{"formula": "Fe3Si", "sg": "I4/mmm", "xc": "r2SCAN + spin-orbit coupling", "magnetocrystalline anisotropy energy per unit volume [MJ/m³]": -0.67, "MCA energy [meV per magnetic atom]": -0.064, "spin contribution to the magnetization [T]": 1.86, "measured": "Fe3Si (D0_3 (AlFe3 type), Fm-3m): magnetic anisotropy constant 0.0108 MJ/m³ (0 K); Fe3Si (Fm-3m): saturation magnetisation 1.24 T"}
{"formula": "AcMnOTe2", "sg": "C2/m", "xc": "r2SCAN + spin-orbit coupling", "magnetocrystalline anisotropy energy per unit volume [MJ/m³]": 3.82, "MCA energy [meV per magnetic atom]": 2.9, "μ₀H_a [T]": 24, "hardness parameter κ": 5.52, "theoretical (BH)_max [kJ/m³]": 31, "spin contribution to the magnetization [T]": 0.40}